Task: estimate the r2SCAN+rVV10 result for Rb₂ThBr₄Cl₂ [C2/m].
Answer: energy separation between the two highest valence bands 0.09 eV

Task: estimate the DFT (r2SCAN) result for the Ga 2p XPS peak of ordered GaAs₀.₂₅P₀.₇₅ [P4̄3m] (reference: gallium, in space group 64).
Answer: binding energy relative to the valence band maximum 1116.53 eV, core-level binding energy shift 0.13 eV, initial-state core-level shift -0.50 eV and screening contribution to ΔEB 0.63 eV

Task: estimate the DFT (r2SCAN) result for palladium copper silicide (Pd₅Cu₂Si) [Pbam].
Answer: distance between the nearest palladium and silicon atoms 2.38 Å and distance between the nearest palladium and copper atoms 2.57 Å

Task: estimate the rVV10 result for a two-dimensional (2D) nanosheet of arsenic [P3̄m1] (1 monolayer).
Answer: cleavage energy Ecl 0.4 J/m2

Q: What does hybrid DFT (HSE06) give for silver cobalt telluride (AgCoTe₄) [C2/m]?
A: The calculated band-gap energy (incl. SOC) is 0.00 eV.

Q: What does MACE-MPA-0 (machine-learned potential) give for magnesium cadmium zinc oxide (MgCdZn₅O₇) [R3m]?
A: The volume per atom is 13 Å³ per atom.

Task: estimate the DFT (LDA) result for hafnium platinum vanadium sulfide (HfPtVS₆) [P3̄1m].
Answer: DOS near EF (about ±0.4 eV) 0.371 states/eV per atom, spin polarization near the Fermi level 55.34 % and largest atomic spin magnetic moment 0.951 Bohr magnetons

Q: What does r2SCAN+rVV10 give for barium gold arsenide (Ba₅AuAs) [P2₁/m]?
A: The volume per atom is 49 Å³ per atom.

Q: What does DFT (r2SCAN) give for LaNiCuSn₂ intermetallic [P4/nmm]?
A: The Im ε_inter at ħω = 0.5 eV is 50, the Im ε_inter at ħω = 0.75 eV is 26, the Im ε_inter at ħω = 1 eV is 17, the Im ε_inter at ħω = 1.25 eV is 14, the Im ε_inter at ħω = 1.5 eV is 14 and the Im ε_inter at ħω = 2 eV is 13.

Q: What does r2SCAN+rVV10 give for Ba4As2Cl [R-3m]?
A: The number of electrons in occupied 3p states per Cl atom is 5.8 and the occupied Cl 3p band center relative to the Fermi level is -6.01 eV.

Q: What does DFT (r2SCAN) give for BaPdSn intermetallic [P2₁/c]?
A: The volume per atom is 29 Å³ per atom.

Task: estimate the DFT (PBEsol) result for VOsSb [F-43m].
Answer: lowest q = 0 optical phonon frequency ν_opt (minus sign if imaginary) 191.7 cm^-1

Q: What does DFT (r2SCAN) give for Ni₂Ga₃ intermetallic [P3̄m1]?
A: The reflectance at 450 nm is 49 %, the reflectance at 550 nm is 48 %, the reflectance at 633 nm is 48 % and the reflectance at 650 nm is 48 %.

Q: What does DFT (r2SCAN) give for magnesium gold germanide (MgAu₆Ge) [P4/mmm]?
A: The average Bader volume of Mg is 5.6 Å^3, the average Bader volume of Au is 19.9 Å^3 and the average Bader volume of Ge is 15.6 Å^3.

Task: estimate the DFT (r2SCAN) result for LiSc₇Zn₈ intermetallic [Pm3̄m].
Answer: formation energy per atom -0.4 eV atom⁻¹

Q: What does hybrid DFT (HSE06) give for WMoSeS₃ [P3m1]?
A: The clamped-ion dielectric permittivity ε(∞) is 11.1, the RI is 3.34, the optical anisotropy Δn is 1.383, the sub-bandgap reflectance is 0.291 and the electronic polarizability volume is 20.7 Å³ per formula unit.